DFT results

crystal	symmetry	functional	birefringence	refractive index	experimental value
K3AuTe2	R-3c, no. 167	r²SCAN, of the electrons alone, at long wavelengths	0.512	1.988	-
Ra2LaI2Br5	P2_1/m, no. 11	r²SCAN, of the electrons alone	0.084	1.974	-
Ba2B3S6F	P-6c2, no. 188	HSE06, of the electrons alone, at long wavelengths	0.334	1.810	-
Rb2TlCl3	P-3m1, no. 164	r²SCAN, of the electrons alone, at long wavelengths	0.013	1.815	-
Na2Be3Al2F14	P-1, no. 2	r²SCAN, of the electrons alone, at long wavelengths	0.011	1.300	-
Sc3AsO6	I2_13, no. 199	r²SCAN, of the electrons alone, at long wavelengths	0.000	2.159	-
α-GeSe	Pnma	r²SCAN, of the electrons alone	0.190	3.563	refractive index 4.25 (at 589 nm)
Tl4ICl3	Im-3m	r²SCAN, of the electrons alone	0.000	2.364	-
K3AsSe3	P2_13, no. 198	r²SCAN, of the electrons alone, at long wavelengths	0.000	1.963	-
K2PtTe2	Immm, no. 71	r²SCAN, of the electrons alone, at long wavelengths	1.144	2.540	-
CsKSe3	Cmc2_1, no. 36	r²SCAN, of the electrons alone, at long wavelengths	0.595	2.225	-
RbB2F7	P2_1, no. 4	r²SCAN, of the electrons alone, at long wavelengths	0.014	1.341	-
KCu2NbS4	P2, no. 3	r²SCAN, of the electrons alone, at long wavelengths	0.485	2.192	-
Te3O8	C2, no. 5	r²SCAN, of the electrons alone	0.195	2.077	-
Ag2Te3	C2, no. 5	r²SCAN, of the electrons alone, at long wavelengths	2.034	4.410	-
antifluorite Mg2Ge	Fm-3m	HSE06, of the electrons alone, at long wavelengths	0.000	3.680	refractive index 3.9 (at 550 nm, approximate value)